Simulation summary

rhombohedral In2Al3AsP4 (space group No. 160) was studied in r²SCAN, where its unit cell volume (hexagonal axes, 30 atoms) equals 689.7 Å³. Within r²SCAN, rhombohedral Sb2Te3 is found to have a cell volume V (hexagonal axes, Z = 3) of 519.9 Å³. Within r²SCAN, hexagonal CaPtP (space group No. 194) is found to have a cell volume of 119.8 Å³ and a number of atoms in the cell of 6. Within PBE0, monoclinic K2WO4 (space group No. 12) is found to have a cell volume V (28 atoms) of 527.0 Å³ and a volume per atom of 18.82 Å³. rock-salt PbS was studied in HSE06, where its volume of the unit cell equals 212.6 Å³, its number of atoms in the cell equals 8 and its volume per atom equals 26.58 Å³. half-Heusler HoNiSb was studied in vdW-DF2, where its volume of the unit cell equals 276.0 Å³ and its number of atoms in the cell equals 12. trigonal Ba6IrPtBi (space group No. 149) was studied in r2SCAN+rVV10, where its unit cell volume (9 atoms) equals 415.7 Å³ and its volume per atom equals 46.19 Å³. monoclinic Ba14Rh3Au6 (space group No. 8) was studied in r²SCAN, where its unit cell volume equals 1775 Å³, its number of formula units Z equals 2 and its volume per atom equals 38.59 Å³. hexagonal U2NiAgSn2 (space group No. 187) was studied in PET-OMat-S (machine-learned potential), where its volume of the conventional unit cell equals 125.0 Å³ and its number of formula units Z equals 1. Within r²SCAN, tetragonal TiLiAu (space group No. 107) (remark: not the ground state) is found to have a unit cell volume of 94.38 Å³ and a number of formula units Z of 2. Within r2SCAN+rVV10, rhombohedral La2Sn2O5 (space group No. 166) is found to have a unit-cell volume (hexagonal axes, 27 atoms) of 496.5 Å³. Within PBE, ZrNiAl-type YPdAl is found to have a unit cell volume (Z = 3) of 180.9 Å³ and a volume per atom of 20.10 Å³. triclinic C10H6Br2AuI4N2 (space group No. 2) was studied in r2SCAN+D3(BJ), where its unit-cell volume equals 454.0 Å³ and its number of atoms in the cell equals 25. Within r2SCAN+rVV10, rhombohedral Tl2CuIrCl6 (space group No. 146) is found to have a conventional cell volume (hexagonal axes) of 714.6 Å³ and a number of atoms in the cell of 30. Within r²SCAN, monoclinic CuAgCdGeS2Te2 (space group No. 5) is found to have a unit cell volume (16 atoms) of 408.7 Å³ and a volume per atom of 25.54 Å³. rhombohedral Bi2Ga2AlSb5 (space group No. 160) was studied in PBEsol, where its cell volume V (hexagonal axes) equals 1008 Å³, its number of formula units Z equals 3 and its volume per atom equals 33.60 Å³.